r2SCAN predicts that SnGe [P-6m2] has a conventional cell volume (4 atoms) of 115.2 Å³. r2SCAN predicts that Ba$_2$Pd$_3$As$_3$ [Immm, orthorhombic] has a conventional cell volume (32 atoms) of 729.9 Å³. MACE-MPA-0 (machine-learned potential) gives ordered Zr$_{0.25}$Hf$_{0.75}$C [Cmmm, orthorhombic] a conventional cell volume (16 atoms) of 203.8 Å³. r2SCAN gives Ca$_3$SnSe$_4$ [P4/mmm, tetragonal] a conventional cell volume of 212.5 Å³ and a number of atoms in the cell of 8. PBE+U predicts that PrFeO$_3$ perovskite has a conventional cell volume of 246.6 Å³ and a number of atoms in the cell of 20. rSCAN predicts that Zr$_3$C [R-3c, rhombohedral] has a conventional cell volume (hexagonal axes, Z = 6) of 455.9 Å³. r2SCAN predicts that Cs$_2$Pa$_3$IrO$_{12}$ [C2/m, monoclinic] has a conventional cell volume of 700.2 Å³, a number of atoms in the cell of 36 and a volume per atom of 19.45 Å³. PBEsol gives Be$_2$Zn$_4$S$_5$Se [P3m1, trigonal] a conventional cell volume of 216.3 Å³, a number of formula units Z of 1 and a volume per atom of 18.03 Å³. PBE predicts that TiVC2 [R-3m] has a conventional cell volume (hexagonal axes) of 114.2 Å³ and a number of formula units Z of 3. LDA predicts that CdInN [P4/nmm, tetragonal] has a conventional cell volume of 98.39 Å³ and a number of atoms in the cell of 6. EAM (force field) predicts that Pd$_3$PtNi$_6$ [Pm, monoclinic] has a conventional cell volume of 125.7 Å³ and a number of formula units Z of 1. PBE+D3(BJ) predicts that In3GaTe2Se2 [P3m1] has a conventional cell volume of 248.6 Å³ and a number of formula units Z of 1. r2SCAN predicts that FeCo2Ni2 [P-4m2] has a conventional cell volume of 217.4 Å³, a number of formula units Z of 4 and a volume per atom of 10.87 Å³. r²SCAN+rVV10 predicts that Li2PdIn [F-43m] has a conventional cell volume (16 atoms) of 254.1 Å³. r2SCAN gives SrMgAu$_2$Ge$_2$ [P-3m1, trigonal] a conventional cell volume of 127.0 Å³, a number of formula units Z of 1 and a volume per atom of 21.17 Å³. PET-OMAD-S (machine-learned potential) predicts that HfMoSi$_4$ [Cmme, orthorhombic] has a conventional cell volume of 349.3 Å³ and a number of formula units Z of 4. PBEsol gives AgGaSe$_2$ [P3m1, trigonal] a conventional cell volume (4 atoms) of 85.29 Å³. MACE-MPA-0 (machine-learned potential) gives NaCl-type BaS a conventional cell volume of 270.0 Å³, a number of formula units Z of 4 and a volume per atom of 33.75 Å³. BEEF-vdW predicts that ordered In$_{0.25}$Al$_{0.75}$P$_{0.5}$Sb$_{0.5}$ [Cm, monoclinic] has a conventional cell volume of 425.9 Å³ and a number of atoms in the cell of 16. HISS predicts that CaLa$_2$PtN [P4/mmm, tetragonal] has a conventional cell volume (Z = 1) of 118.5 Å³ and a volume per atom of 23.69 Å³. r2SCAN predicts that MgCdZnTe$_3$ [C2, monoclinic] has a conventional cell volume (Z = 2) of 389.1 Å³ and a volume per atom of 32.43 Å³. PET-OMAD-S+D3(BJ) (machine-learned potential) gives Cs$_2$SrF$_4$ [I4/mmm, tetragonal] a conventional cell volume (Z = 2) of 317.2 Å³ and a volume per atom of 22.66 Å³. r2SCAN gives W$_2$RuC [P6$_3$/mmc, hexagonal] a conventional cell volume (8 atoms) of 101.9 Å³. r2SCAN predicts that B2 IrAl [Pm-3m, cubic] has a conventional cell volume of 26.84 Å³, a number of formula units Z of 1 and a volume per atom of 13.42 Å³.